DFT results

* BaSbO3 [#12]: hybrid DFT (HSE06) average nearest-neighbor distance at the 5-coordinate Ba site 2.866 angstrom